DFT results

r2SCAN meta-GGA run on AlPt₆Cr (P4/mmm, tetragonal) finished: magnetic polarization J = 0.30 T, spin polarisation P(E_F) = 41 %
r²SCAN+U+rVV10 run on VNiCsBr₆ (C2, monoclinic) finished: number of electrons in occupied 5p states per Cs atom = 6.0, centre of gravity of the occupied Cs 5p states with respect to the top of the valence band = -7.21 eV, number of electrons in occupied 3d states per Ni atom = 8.3, centre of gravity of the occupied Ni 3d states with respect to the top of the valence band = -3.45 eV, number of electrons in occupied 3d states per V atom = 3.4, centre of gravity of the occupied V 3d states with respect to the top of the valence band = -1.61 eV
HSE06 hybrid DFT run on CaP₂O₆ (C2/c, monoclinic) finished: calculated VBM–CBM gap = 7.6 eV
HISS run on ZnPt₂ScCa (I4̄m2, tetragonal) finished: cell volume per atom = 20 Å³/atom